Formula & Space group & Method & Result \\
\hline
RbSr$_2$AtO$_6$ & R$\bar{3}$ & HSE & calculated E$_g$ (direct) 3.32 eV; calculated E$_g$ (with SOC) 3.02 eV; calculated lowest direct energy gap with spin–orbit effects 3.38 eV \\
Rb3LiV2Cl9 & C2/m & HSE & calculated E$_g$ (direct) 0.53 eV \\
Cu2SnTe3 & Imm2 & HSE & calculated E$_g$ (direct) 0.29 eV; calculated E$_g$ (with SOC) 0.00 eV \\
HgCdPo$_2$ & Pnma & HSE06+D3 & calculated E$_g$ (direct) 0.16 eV; density 8.89 g/cc; energy above the lowest-energy combination of other phases 19 meV/atom \\